First-principles data

When AlRbSe<sub>2</sub> (C2/c, no. 15) is calculated with PBEsol+D3, the m<sub>h</sub>* (harmonic average over directions) is 0.994 m_e. When CsNbS3 (Amm2) is calculated with r²SCAN (remark: doubtful: it relaxed to a cell whose proportions differ from the given one's by over 8%), the m<sub>h</sub>* (harmonic average over directions) is 1.086 m_e, the arithmetic mean of the Voigt and Reuss shear moduli is 8.65 GPa, the Young's modulus (Voigt–Reuss–Hill average) is 22.64 GPa, the Poisson's ratio (Voigt–Reuss–Hill average) is 0.309 and the speed of sound (longitudinal, polycrystalline) is 2.977 km s⁻¹.